YbMg2SbBi in P3m1 was studied in SCAN, where its volume of the conventional unit cell equals 142.2 Å³, its number of formula units Z equals 1 and its volume per atom equals 28.44 Å³.
Within rVV10, C$_{14}$H$_{12}$N$_2$Se$_4$ in P-1 is found to have a volume of the conventional unit cell (Z = 1) of 356.7 Å³.
Within optB88-vdW, PbFeO(BO3) in Pnma is found to have a volume of the conventional unit cell (28 atoms) of 346.1 Å³.
ScCrF6 in Fm-3m was studied in r2SCAN, where its volume of the conventional unit cell equals 479.4 Å³, its number of formula units Z equals 4 and its volume per atom equals 14.98 Å³.